Simulation summary

hexagonal Ti-Rh-Sn compound TiRhSn in No. 189 | r²SCAN | formation energy -0.62 eV per atom
trigonal LuSc₃Mo₄C₈ (lutetium scandium molybdenum carbide) in No. 156 | r²SCAN | formation energy -0.43 eV per atom